{"compound": "Rh7La8", "space_group": "P-3m1", "method": "r²SCAN", "total spin moment [μB/formula unit]": 0.00}
{"compound": "PuLaCl6", "space_group": "P-6", "method": "r2SCAN+rVV10", "magnetic moment [μB/formula unit]": 5.00}
{"compound": "Ga8AuCu", "space_group": "Cmmm", "method": "r²SCAN", "net magnetisation per formula unit [μ_B]": 0.00}
{"compound": "BiOS", "space_group": "P2", "method": "r2SCAN+rVV10", "magnetic moment per formula unit [μB]": 0.00}